Simulation summary

## monoclinic AlAsGaSb [Cm, #8]
DFT-r2SCAN results
conventional cell volume: 413.6 Å³
number of formula units Z: 4
volume per atom: 25.85 Å³

## Tm2Ru3Ge5 [Ibam]
DFT-r2SCAN results
conventional cell volume (40 atoms): 688.0 Å³

## tetragonal CeCl2F6 [I-42m, #121]
r²SCAN+rVV10 results
unit cell volume (Z = 2): 276.1 Å³

## tetragonal GeSTh [P4/nmm, #129]
r²SCAN+rVV10 results
volume of the unit cell: 134.2 Å³
number of formula units Z: 2
volume per atom: 22.37 Å³

## tetragonal Pd7Sb2Y [I4/mmm, #139]
DFT-r2SCAN results
unit-cell volume (Z = 2): 369.2 Å³

## tetragonal Al4Ir5Ta [P4/mmm, #123]
DFT-HSE06 results
unit-cell volume: 137.5 Å³
number of atoms in the cell: 10
volume per atom: 13.75 Å³

## orthorhombic CLi [Immm, #71]
DFT-PBEsol results
unit-cell volume (Z = 4): 91.16 Å³
volume per atom: 11.39 Å³

## tetragonal AgBGeS4 [I-4, #82]
DFT-PBEsol results
conventional cell volume (Z = 2): 271.3 Å³

## trigonal Co3Mn5Ta3Zn [P3m1, #156]
SevenNet-l3i5 (machine-learned potential) results
volume of the unit cell (Z = 1): 153.7 Å³
volume per atom: 12.81 Å³

## Bi2Se2Te [R3m]
r²SCAN+D3(BJ) results
unit cell volume (hexagonal axes): 462.7 Å³
number of formula units Z: 3

## monoclinic Cl2CrO2 [P21, #4]
r²SCAN+rVV10 results
cell volume: 204.7 Å³
number of formula units Z: 2

## hexagonal NaPZn [P-6m2, #187]
DFT-HSE06 results
volume of the unit cell (3 atoms): 63.18 Å³

## hexagonal BiCo2Te [P-6m2, #187]
DFT-r2SCAN results
volume of the unit cell: 77.48 Å³
number of formula units Z: 1
volume per atom: 19.37 Å³

## monoclinic potassium hexabromoplatinate (K2PtBr6) [P21/c, #14]
DFT-PBE results
conventional cell volume (18 atoms): 598.1 Å³

## full-Heusler Pd2SnTi
DFT-PBEsol results
volume of the unit cell: 259.7 Å³
number of atoms in the cell: 16

## trigonal CMn6N2 [P-31m, #162]
DFT-PBEsol results
unit cell volume (Z = 1): 83.83 Å³
volume per atom: 9.314 Å³

## cubic Ca3F3N [Pm-3m, #221]
DFT-PBEsol results
volume of the conventional unit cell (Z = 1): 107.5 Å³
volume per atom: 15.36 Å³

## orthorhombic antimony(III) telluride (Sb2Te3) [Immm, #71]
DFT-PBEsol results
unit-cell volume: 611.9 Å³
number of formula units Z: 4

## monoclinic C22Cs2Hg3 [C2/m, #12]
DFT-r2SCAN results
cell volume V (54 atoms): 764.6 Å³
volume per atom: 14.16 Å³

## PdPtSi2 [Pmc21]
DFT-PBEsol results
unit cell volume: 117.7 Å³
number of atoms in the cell: 8
volume per atom: 14.72 Å³

## trigonal lithium aluminum telluride (LiAlTe2) [P3m1, #156]
DFT-r2SCAN results
unit-cell volume: 106.4 Å³
number of atoms in the cell: 4
volume per atom: 26.60 Å³

## cubic HgPb3S4 [P-43m, #215]
r²SCAN-L results
unit-cell volume: 267.5 Å³
number of formula units Z: 1
volume per atom: 33.44 Å³

## tetragonal Al6NbTa [P4/mmm, #123]
HISS results
volume of the conventional unit cell: 134.0 Å³
number of formula units Z: 1

## hexagonal Cu5In [P-62m, #189]
r²SCAN+rVV10 results
unit-cell volume (6 atoms): 77.07 Å³
volume per atom: 12.84 Å³